First-principles data

Calculations on Li3Ni2Si2 [R-3m] with PBEsol yield a phonon-limited resistivity at 300 K along the best direction of 7.05 μΩ cm, a ratio of the highest to the lowest resistivity by direction of 2.04, a phonon-limited resistivity at 77 K by Ziman's formula of 0.96 μΩ cm, a rise of the phonon-limited resistivity with temperature at 300 K of 0.40 % per K, a Drude lifetime of the electrons at 300 K of 17.9 fs and a plasma energy in PBEsol of 5.67 eV.
With HSE06, we obtain for an ultrathin sheet of Bi2TeSe2 [C2/m] (2 layers) a surface ionization energy of 5.54 eV.